Calculated properties

1. La3BiTe3 (R-3): r²SCAN+rVV10 mean Bader basin volume (La) 24.4 Å³, mean Bader basin volume (Bi) 45.0 Å³, mean Bader basin volume (Te) 45.9 Å³
2. Sr7H12Br2 (P-6), at 300 K: r2SCAN median free path (heat carriers) 28 nm, median speed (heat carriers) 2.2 km/s, median lifetime (heat carriers) 13 ps
3. monoclinic Br3Zn (No. 5), on the lattice of CdBr3: PBEsol calculated smallest direct gap 2.441 eV
4. orthorhombic Fe2Mg2Y5 (No. 64): r2SCAN electrons per atom (filled shells, Y 4d) 2.2, band centre from the Fermi level (filled shells, Y 4d) -1.31 eV, electrons per atom (filled shells, Fe 3d) 6.8, band centre from the Fermi level (filled shells, Fe 3d) -2.23 eV
5. tetragonal Hf3Si (No. 86): r2SCAN formation energy -0.55 eV/atom
6. monoclinic AlCsK2O3 (No. 12): r2SCAN mean Bader charge (Cs) 0.80 e, mean Bader charge (K) 0.81 e, mean Bader charge (Al) 2.52 e, mean Bader charge (O) -1.65 e
7. trigonal B6CrHf2 (No. 162), substitutional Zr on the Hf site, 1 in 6: SevenNet-0 (machine-learned potential) substitution energy 0.24 eV
8. orthorhombic UCm2N4 (No. 55): r2SCAN mean Bader charge (U) 2.51 e, mean Bader charge (Cm) 1.84 e, mean Bader charge (N) -1.55 e
9. Mg2Sc3SbS8 (R-3m), start: r²SCAN, carriers: holes: G0W0 from r²SCAN, with spin-orbit coupling where it matters, at 300 K density-of-states mass of the holes by G0W0 3.56 mₑ
10. monoclinic CuInMo2O8 (No. 15), negative charge carriers (e⁻): r²SCAN with spin–orbit coupling (remark: The undoped crystal's own electrons and holes change the coefficient by 10 μV/K or more up to 10¹⁹ per cm³ at 600 K and up to 10²⁰ at 900 K, and the second set's often at heavier doping and lower temperature too. Those values hang on the gap, and on giving electrons and holes the same relaxation time. r2SCAN usually makes a gap too narrow. HSE06 gives these bands a gap of 1.18 eV) Seebeck coefficient at 900 K (doping 1e+18 per cm³) -150 μV/K, Seebeck coefficient at 900 K (doping 1e+19 per cm³) -182 μV/K, Seebeck coefficient at 900 K (doping 1e+20 per cm³) -298 μV/K, Seebeck coefficient at 900 K (doping 1e+21 per cm³) -163 μV/K
11. I4/mmm TiH2(101) on P63/mmc La(0001): r²SCAN+rVV10 work of separation 2.02 J/m², shortest distance across 2.37 Å, contact potential 0.71 eV
12. monoclinic ordered GeSe0.5Te0.5 (No. 11), ultrathin sheet, 1 layer: rev-vdW-DF2 calculated smallest direct gap 0.701 eV
13. trigonal AgP2ScSe6 (No. 163), P monovacancy, in the growth that favours it most: r²SCAN+rVV10 with HSE06 band edges formation energy with Fermi level in mid gap 1.92 eV
14. tetragonal Ag2GeHgTe4 (No. 121): r2SCAN (remark: without LO-TO splitting) highest zone-center phonon frequency 218 cm-1
15. RbNbO(AsO4)Cl (P4/nmm): r²SCAN shifted to the HSE06 gap refractive index at long wavelengths 1.73, electronic permittivity 3.00, refractive index at 589 nm 1.76, birefringence at long wavelengths 0.104, birefringence at 589 nm 0.110, Abbe number 35
16. tetragonal LaNiPdSbSn (No. 129): r2SCAN width of hyperbolic range 0.00 eV, mean interband ε2 from 800 to 2500 nm 24